Computed values

formula & symmetry & method & remark & result \\
\hline
chromium niobium selenide (Cr$_3$Nb$_5$Se$_{20}$) & P1 & r2SCAN+rVV10 & - & nearest-neighbour Se–Se distance 2.34 Å; minimum niobium–selenium bond distance d$_{min}$ 2.43 Å; minimum chromium–selenium bond distance d$_{min}$ 2.49 Å \\
gadolinium gallium chloride (GdGaCl) & R$\bar{3}$m & r2SCAN+rVV10 & - & net magnetization 0.00 μB per atom \\
Zr6PdAl & I4/mmm & r²SCAN & - & minimum zirconium–aluminum bond distance d$_{min}$ 2.97 Å; minimum zirconium–palladium bond distance d$_{min}$ 2.97 Å; nearest-neighbour Zr–Zr distance 3.16 Å \\
Rb2K2Mg2SnSi & #38 & HSE & - & calculated energy band gap 0.45 eV \\
K2ZnSiO4 & #29 & r2SCAN shifted to the HSE06 gap & - & direct absorption onset at α = 1 μm⁻¹ 5.98 eV; calculated optical absorption onset relative to E$_g$ 0.51 eV; direct absorption onset at α = 10 μm⁻¹ 6.76 eV; α$_{direct}$ at λ = 589 nm 0.00 per μm; maximum theoretical PV efficiency for a 0.5-micrometer-thick absorber (direct absorption only) 0.0 % \\
lanthanum magnesium gold germanide (La$_2$MgAu$_4$Ge$_3$) & P$\bar{4}$m2 & r²SCAN & - & L* 77; CIELAB red-green coordinate a* 0.00; CIE b* 0.00; CIELAB chroma C* 1 \\
lanthanum chromium carbide (La$_2$Cr$_2$C$_3$) & C2/m & HSE & - & density of electronic states g(E) within roughly 0.2 eV on either side of the Fermi level 0.366 states/eV per atom \\
ordered Ca$_{0.5}$Sr$_{0.5}$I$_{0.5}$Cl$_{1.5}$ & R3m & r²SCAN & without LO-TO splitting & ω$_{max}$(Γ) 203 cm-1 \\
intermetallic Co$_3$Ni & Imm2 & r²SCAN & - & spontaneous magnetization 1.69 T; spin polarisation at the Fermi level -69 % \\
α-Al(111)/hexagonal BN(0001) & - & r2SCAN+rVV10 with HSE06 band edges & this method failed a lab check: a barrier's change between two metals on one substrate & n-type SBH 2.62 eV; p-type SBH 2.89 eV \\
ordered Li$_3$Sb$_{0.5}$As$_{0.5}$ & P4/mmm & GGA-PBEsol & - & mass density 3.176 g/cm3; average distance from each atom to its closest neighbor 2.702 Å; mean bond length at the Sb site for 8-fold coordination 2.774 Å; mean bond length at the As site for 8-fold coordination 2.677 Å \\
intermetallic FeIr$_4$ & I4/m & r²SCAN & - & minimum iron–iridium bond distance d$_{min}$ 2.68 Å \\